At the hybrid DFT (HSE06) level, Ir<sub>Si</sub> in amorphous SiNO (atomic ratio Si:N:O = 36.4:18.2:45.5) (site average) (remark: this method missed its lab check in oxides; a learned potential made the glass; HSE06 spreads holes too much in silica) shows a vertical level above valence band (charge +1 to 0) of 2.01 eV, a vertical level below conduction band (charge +1 to 0) of 3.44 eV, a vertical level above valence band (charge 0 to -1) of 3.66 eV, a vertical level below conduction band (charge 0 to -1) of 1.79 eV, a vertical level above valence band (charge -1 to 0) of 1.56 eV and a vertical level below conduction band (charge -1 to 0) of 3.89 eV.
At the hybrid DFT (HSE06) level, N<sub>i</sub> in amorphous ZrO (atomic ratio Zr:O = 33.3:66.7) (site average) (remark: this method missed its lab check; a learned potential made the glass) shows a vertical level above valence band (charge 0 to +1) of 0.81 eV, a vertical level below conduction band (charge 0 to +1) of 4.40 eV, a vertical level above valence band (charge 0 to -1) of 4.54 eV, a vertical level below conduction band (charge 0 to -1) of 0.67 eV, a vertical level above valence band (charge -1 to 0) of 0.88 eV and a vertical level below conduction band (charge -1 to 0) of 4.32 eV.
According to hybrid DFT (HSE06), Se<sub>O</sub> in amorphous HfO (atomic ratio Hf:O = 33.3:66.7) (site average) (remark: this method missed its lab check; a learned potential made the glass) has a vertical level above valence band (charge 0 to +1) of 0.62 eV, a vertical level below conduction band (charge 0 to +1) of 4.99 eV, a vertical level above valence band (charge -1 to 0) of 4.09 eV and a vertical level below conduction band (charge -1 to 0) of 1.59 eV.
At the hybrid DFT (HSE06) level, Co<sub>i</sub> in amorphous LaO (atomic ratio La:O = 40:60) (site average) (remark: this method missed its lab check; a learned potential made the glass; only 1 of 5 sites gave a value) shows a vertical level above valence band (charge +3 to +4) of -0.46 eV and a vertical level below conduction band (charge +3 to +4) of 5.27 eV.
At the hybrid DFT (HSE06) level, Pt<sub>i</sub> in amorphous LaSiO (atomic ratio La:Si:O = 18.2:18.2:63.6) (site average) (remark: this method missed its lab check; a learned potential made the glass) shows a vertical level above valence band (charge +3 to +2) of 2.11 eV, a vertical level below conduction band (charge +3 to +2) of 3.72 eV, a vertical level above valence band (charge +2 to +1) of 5.11 eV and a vertical level below conduction band (charge +2 to +1) of 0.72 eV.
At the hybrid DFT (HSE06) level, Mg<sub>i</sub> in amorphous AlO (atomic ratio Al:O = 40:60) (site average) (remark: this method missed its lab check; a learned potential made the glass) shows a vertical level above valence band (charge +1 to +2) of 2.62 eV, a vertical level below conduction band (charge +1 to +2) of 2.85 eV, a vertical level above valence band (charge 0 to +1) of 2.11 eV and a vertical level below conduction band (charge 0 to +1) of 3.36 eV.